Calculated properties

* Mg2AgGaSe3S (Cm, No. 8): PBEsol unit cell volume (16 atoms) 388.2 Å³
* zircon-type YCrO4: rev-vdW-DF2 unit cell volume (Z = 4) 317.5 Å³
* V4In2CO (P-3m1): r2SCAN+SOC unit cell volume 108.4 Å³, number of atoms in the cell 8
* palladosilicide (Pd2Si): LDA unit cell volume 122.0 Å³, number of atoms in the cell 9, volume per atom 13.56 Å³
* AgAl3 (Pmmn, No. 59): PET-MAD-S 1.6 (machine-learned potential) unit cell volume 129.5 Å³, number of formula units Z 2
* GaAl5N5Sb (R3, No. 146): LDA unit cell volume (hexagonal axes) 450.7 Å³, number of formula units Z 3
* ordered SnS0.6Te0.4 (C2/m, No. 12): r²SCAN unit cell volume (20 atoms) 555.0 Å³, volume per atom 27.75 Å³
* K2Na3Au5H15 (Fmmm, No. 69): r²SCAN unit cell volume (200 atoms) 2532 Å³